DFT results

Crystal, Theory, Interface energy [J/m²]
RhPb on GaN(000-1), r2SCAN, 1.72
TaGe2 on SiGe(110), r2SCAN, 1.09
germanium(110)–Pd5B2 interface, r2SCAN, 0.25
zinc oxide (000-1)–zirconium monoarsenide interface, r2SCAN, -3.55
gallium phosphide (100)–palladium monosilicide interface, r2SCAN, 0.95
Pd2Si on BP(110), r2SCAN, 1.99
boron phosphide (001)–Ti3Pt5 interface, r2SCAN, 1.38
Ir on AlGaAs2(110), r2SCAN, 0.85
"silicon(110)–scandium monosilicide interface, with interfacial F", r2SCAN, -0.59
AlGaAs2(001)–PtSn interface, r2SCAN, 0.80
gallium phosphide (110)–bismuth interface, r2SCAN, 0.81
TaRu on Ge(110), r2SCAN, 0.30